DFT results

Q: What does r²SCAN give for Rh3Ge in I4/mcm?
A: The rigidity modulus is 79.3 GPa, the modulus of elasticity in tension is 214 GPa, the Poisson's ratio ν is 0.35, the density ρ is 11.4 g cm⁻³, the hydrostatic bulk modulus is 238 GPa and the universal anisotropy index A^U is 0.21.

Task: estimate the r2SCAN+U+rVV10 result for CaMo2O4 in Fd-3m.
Answer: rigidity modulus 22 GPa and modulus of elasticity in tension 63 GPa

Q: What does r²SCAN give for CCo3Nb3 in Fd-3m?
A: The rigidity modulus is 88 GPa.

Q: What does r²SCAN give for Fe2Mn in Fd-3m?
A: The rigidity modulus is 74 GPa and the modulus of elasticity in tension is 184 GPa.

Task: estimate the r2SCAN+rVV10 result for Ac2SiBr2 in P-3m1.
Answer: rigidity modulus 15.7 GPa, modulus of elasticity in tension 39.2 GPa, Poisson's ratio ν 0.25, density ρ 5.91 g cm⁻³, hydrostatic bulk modulus 21.5 GPa and universal anisotropy index A^U 1.6

Q: What does r²SCAN give for FePd12Pt3 in Im-3m?
A: The rigidity modulus is 62 GPa and the modulus of elasticity in tension is 169 GPa.

Task: estimate the r²SCAN result for Ag4Ga2Y in Cmmm.
Answer: rigidity modulus 22.3 GPa, modulus of elasticity in tension 61.8 GPa, Poisson's ratio ν 0.39, density ρ 8.27 g cm⁻³, hydrostatic bulk modulus 91.8 GPa and universal anisotropy index A^U 3.4

Q: What does r2SCAN+rVV10 give for AlInLi2S4 in I-4?
A: The rigidity modulus is 21 GPa and the modulus of elasticity in tension is 54 GPa.

Q: What does r2SCAN+rVV10 give for AlHS in Pnnm?
A: The rigidity modulus is 19 GPa and the modulus of elasticity in tension is 42 GPa.

Q: What does r²SCAN give for AlNbTi2 in Pm?
A: The rigidity modulus is 58.6 GPa and the modulus of elasticity in tension is 153 GPa.

Task: estimate the r²SCAN result for NaTa10Nb4W7Bi2 in P4/mmm.
Answer: rigidity modulus 44 GPa and modulus of elasticity in tension 119 GPa

Q: What does r²SCAN give for CrMnNbTa in P4mm?
A: The rigidity modulus is 97.1 GPa, the modulus of elasticity in tension is 254 GPa, the Poisson's ratio ν is 0.31, the density ρ is 10.9 g cm⁻³, the hydrostatic bulk modulus is 217 GPa and the universal anisotropy index A^U is 0.46.

Q: What does r2SCAN+U give for ZnNiTe3O8 in C2?
A: The rigidity modulus is 29.9 GPa, the modulus of elasticity in tension is 76.0 GPa, the Poisson's ratio ν is 0.27, the density ρ is 5.61 g cm⁻³, the hydrostatic bulk modulus is 55.5 GPa and the universal anisotropy index A^U is 0.47.

Q: What does r²SCAN give for Zr2Ni2Be15 in R-3m?
A: The rigidity modulus is 121 GPa and the modulus of elasticity in tension is 281 GPa.

Q: What does r²SCAN give for BaCSi in F-43m?
A: The rigidity modulus is 5 GPa and the modulus of elasticity in tension is 14 GPa.

Q: What does r²SCAN give for D019 AlMg3?
A: The rigidity modulus is 16 GPa and the modulus of elasticity in tension is 44.1 GPa.

Task: estimate the r²SCAN result for ScMgZn2 in P63/mmc.
Answer: rigidity modulus 49.5 GPa, modulus of elasticity in tension 121 GPa, Poisson's ratio ν 0.22, density ρ 4.60 g cm⁻³, hydrostatic bulk modulus 71.7 GPa and universal anisotropy index A^U 0.20

Task: estimate the r²SCAN result for BaO3Tc in Pm-3m.
Answer: rigidity modulus 104 GPa and modulus of elasticity in tension 263 GPa

Task: estimate the r²SCAN result for B2Mo2Ti in P4/mbm.
Answer: rigidity modulus 204 GPa and modulus of elasticity in tension 493 GPa

Q: What does r²SCAN give for NbPt6Ag in P4/mmm?
A: The rigidity modulus is 81.7 GPa, the modulus of elasticity in tension is 220 GPa, the Poisson's ratio ν is 0.35, the density ρ is 18.2 g cm⁻³, the hydrostatic bulk modulus is 240 GPa and the universal anisotropy index A^U is 0.30.

Q: What does r²SCAN give for Ni3ZnAl6 in P-3m1?
A: The rigidity modulus is 91 GPa and the modulus of elasticity in tension is 221 GPa.

Task: estimate the r²SCAN result for HfZrNbAu in P4mm.
Answer: rigidity modulus 36.5 GPa, modulus of elasticity in tension 101 GPa, Poisson's ratio ν 0.38, density ρ 11.8 g cm⁻³, hydrostatic bulk modulus 137 GPa and universal anisotropy index A^U 2.6

Q: What does r2SCAN+U give for Mn3NiO12Y4 in P-1?
A: The rigidity modulus is 81.1 GPa, the modulus of elasticity in tension is 212 GPa, the Poisson's ratio ν is 0.31, the density ρ is 5.77 g cm⁻³, the hydrostatic bulk modulus is 184 GPa and the universal anisotropy index A^U is 0.28.

Q: What does r²SCAN give for Co4FeHf in F-43m?
A: The rigidity modulus is 77 GPa and the modulus of elasticity in tension is 204 GPa.

Q: What does r²SCAN give for Ag2Cu2TiS4 in I-42m?
A: The rigidity modulus is 22.4 GPa, the modulus of elasticity in tension is 60.2 GPa, the Poisson's ratio ν is 0.34, the density ρ is 4.82 g cm⁻³, the hydrostatic bulk modulus is 64.3 GPa and the universal anisotropy index A^U is 0.52.

Q: What does r2SCAN+rVV10 give for antiperovskite AlLa3N?
A: The rigidity modulus is 46 GPa and the modulus of elasticity in tension is 114 GPa.

Q: What does r²SCAN give for Mo6Na9O24Sc in R-3?
A: The rigidity modulus is 16 GPa and the modulus of elasticity in tension is 41 GPa.

Task: estimate the r2SCAN+rVV10 result for gibbsite Al(OH)3 in P21/c.
Answer: rigidity modulus 28.3 GPa, modulus of elasticity in tension 74.1 GPa, Poisson's ratio ν 0.31, density ρ 2.51 g cm⁻³, hydrostatic bulk modulus 62.1 GPa and universal anisotropy index A^U 6.0
When it is measured, the density is 2.42 g/cm³ (gibbsite, X-ray density). When Al(OH)3 (phase not stated) is measured, the bulk modulus is 49 GPa.

Task: estimate the r²SCAN result for AgAu4BaSn2 in R-3m.
Answer: rigidity modulus 15.6 GPa, modulus of elasticity in tension 43.2 GPa, Poisson's ratio ν 0.39, density ρ 11.1 g cm⁻³, hydrostatic bulk modulus 62.3 GPa and universal anisotropy index A^U 3.9

Task: estimate the r2SCAN+rVV10 result for 1T-HfTe2 in P-3m1.
Answer: rigidity modulus 21.1 GPa, modulus of elasticity in tension 50.4 GPa, Poisson's ratio ν 0.20, density ρ 7.78 g cm⁻³, hydrostatic bulk modulus 25.1 GPa and universal anisotropy index A^U 1.5

Task: estimate the r²SCAN result for SrZn4Se5 in P213.
Answer: rigidity modulus 25 GPa and modulus of elasticity in tension 63 GPa

Q: What does r2SCAN+rVV10 give for Zn3Ru8Te19 in Pmn21?
A: The rigidity modulus is 61 GPa and the modulus of elasticity in tension is 151 GPa.